HSE06 hybrid DFT run on SnSb₂Te₄ (R3̄m) finished: calculated E_gap = 0.5 eV
r2SCAN meta-GGA run on monazite-type calcium selenate (P2₁/c) finished: ΔE_f = -1.8 eV/atom [measured: CaSeO4 (phase not stated): formation enthalpy -1112.1 kJ/mol (powder, 298 K, solution calorimetry)]
HSE06+SOC run on Sr₂GeF₈ (C2/m), mobile holes (h⁺) finished: absolute Seebeck coefficient S(T = 900 K) at doping level N = 1e+18 cm⁻³ = 808 uV/K, absolute Seebeck coefficient S(T = 900 K) at doping level N = 1e+19 cm⁻³ = 610 uV/K, absolute Seebeck coefficient S(T = 900 K) at doping level N = 1e+20 cm⁻³ = 411 uV/K, absolute Seebeck coefficient S(T = 900 K) at doping level N = 1e+21 cm⁻³ = 214 uV/K
r2SCAN meta-GGA run on SrGeOSe₂ (P2₁2₁2₁) (remark: signs depend on the cell's orientation) finished: SHG tensor component d14 = -1.40 pm/V
r2SCAN meta-GGA run on La₃PdAg₃ intermetallic (Imm2) finished: hyperbolic bandwidth = 0.00 eV, mean imaginary part of the interband dielectric function from 800 to 2500 nm = 38
r2SCAN meta-GGA run on Nb₂Cr₄C₃ (niobium chromium carbide) (P4/mmm), no spin finished: atomic volume = 11 A^3/atom
WC run on In2AlP2Sb (P3m1) (remark: doubtful: it includes the strain energy of another functional's geometry) finished: ΔE_f = -0.2 eV/atom
r2SCAN meta-GGA run on TiTaO₄ (titanium tantalum oxide) (Cmmm), (010) slab, outermost layer O, subsurface TiTaO₂ finished: μ_loc (topmost Ti atoms) = 0.53 Bohr magnetons
r2SCAN meta-GGA run on FeRh6Zn (P4/mmm) finished: ΔE_f = -0.1 eV/atom
G0W0 with spin-orbit coupling run on strontium metatantalate (SrTa₂O₆) (P4/mmm) finished: calculated E_gap = 4.0 eV [measured: SrTa2O6 (orthorhombic, Pnma): band gap 4.4 eV]
DFT (PBEsol) run on KAlS₂ (potassium aluminum sulfide) (C2/c) finished: average high-frequency dielectric constant = 3.591, direction-averaged n(0) = 1.895
r²SCAN+rVV10 run on Tl₂TiCl₆ (thallium titanium chloride) (Fm3̄m) finished: average vibrational frequency of the thallium atoms = 32 cm-1, average vibrational frequency of the titanium atoms = 239 cm-1, average vibrational frequency of the chlorine atoms = 164 cm-1
r2SCAN meta-GGA run on Al₂Sr₂Ge₂Te (R3̄m) finished: magnetization M = 0.0 μB per atom
r²SCAN+rVV10 run on P63/mmc Ta2AlC(0001) on Fddd Ag2SeO4(001) (remark: this method failed a lab check: work of separation) finished: work of separation = 5.53 J/m2
r2SCAN meta-GGA run on ZrCoZnIn intermetallic (F4̄3m) finished: C11 = 149 GPa, C12 = 95.1 GPa, C44 = 73.2 GPa
r²SCAN+rVV10 run on P6₃/mmc YCuO₂(112̄2)/Pbcn Rh₂S₃(100) interface finished: work of separation = 1.68 J/m2, shortest interatomic distance across the interface = 2.07 angstrom, interface dipole barrier = -0.541 eV
r²SCAN+rVV10 run on ReBr₂Cl₃ (P1̄) finished: magnitude of m_s(Re) with SOC = 1.15 Bohr magnetons, spin contribution to the total magnetic moment with SOC = 1.93 μB per formula unit
r2SCAN meta-GGA run on LaCuW₂O₈ (lanthanum copper tungsten oxide) (P1̄) finished: one-dimensional rms displacement of La atoms at 298 K = 0.078 angstrom, one-dimensional rms displacement of Cu atoms at 298 K = 0.121 angstrom, one-dimensional rms displacement of W atoms at 298 K = 0.071 angstrom, one-dimensional rms displacement of O atoms at 298 K = 0.097 angstrom
r²SCAN+rVV10 shifted to the HSE06 gap run on Tl₂Au₂ThTe₄ (thallium gold thorium telluride) (C2/m) finished: zero-frequency electronic refractive index = 3.53, ε_inf = 12.5, real part of the complex refractive index at 589 nm = 4.52, optical birefringence (λ → ∞) = 0.175, optical birefringence at 589 nm = 0.359, absorption threshold for vertical transitions at α = 1 μm⁻¹ = 1.29 eV
HSE06 hybrid DFT run on β-magnesium molybdate, (001) slab, outermost layer 2 O, subsurface Mg (out of MgO) and 2 O, from the bulk band edges finished: surface ionisation energy = 8.7 eV
r2SCAN meta-GGA run on Ca₂Ti₃O₈ (calcium titanium oxide) (P6₃mc) finished: energy separation ΔE to the next valence band = 0.00 eV
HSE06 hybrid DFT run on FePaTcO6 (P-31c) finished: calculated minimum direct energy gap = 2.40 eV
DFT (PBEsol) run on Ir5Co7 (Pmm2) finished: DOS within ~0.4 eV of E_F = 1.177 states/eV per atom, spin polarization P close to the Fermi level = -6.66 %, largest local magnetic moment (spin contribution) = 1.804 Bohr magnetons
r²SCAN+rVV10 run on PtPdSe₄ (platinum palladium selenide) (P2₁/c), +4.5% biaxial strain in the (001) plane finished: distance from Pd to its farthest first-shell neighbor = 2.527 angstrom, strain along the (001) plane normal = -9.165 %
r2SCAN meta-GGA run on RaOHCl (Pnma) finished: first-neighbor distance r(O–H) = 0.97 angstrom, first-neighbor distance r(H–Cl) = 2.39 angstrom, first-neighbor distance r(Ra–O) = 2.72 angstrom
r2SCAN meta-GGA run on PbCa₂SiN₄ (I4̄2m) finished: ΔE_f = -0.6 eV/atom
r²SCAN+rVV10 run on SrIn₂P₂ (strontium indium phosphide) (P6₃/mmc), (202̄1) slab (remark: may be polar) finished: specific surface energy = 0.9 J/m2
HSE06 hybrid DFT run on paratellurite (tellurium dioxide), Cl-for-O substitution (Cl_O) finished: trap level E_t − E_v (+1/−1) = 3.08 eV, trap depth E_c − E_t (+1/−1) = 1.07 eV
r2SCAN meta-GGA run on melilite-type ZnCa₂Ge₂O₇ finished: maximum electronic contribution to the Pockels coefficient = 0.12 pm/V
r²SCAN+rVV10 run on Ru(0001) on top of BaF₂(110) (remark: this method failed a lab check: a work of adhesion's change between two substrates) finished: work of separation = 0.49 J/m2, adhesion work (no more than twice the surface energy of the metal) = 0.49 J/m2, wetting angle θ = 148 deg
r²SCAN+rVV10 run on P4/mbm YB₄(100)/Pnnm Bi₂O₂S(021) interface (remark: this method failed a lab check: work of separation) finished: work of separation = 2.32 J/m2
r²SCAN+rVV10 run on Ccce AuSn4(010) on P6/mmm HfB2(10-11) finished: work of separation = 1.89 J/m2, shortest interatomic distance across the interface = 2.33 angstrom, contact potential difference Φ(film) − Φ(substrate) = -0.06 eV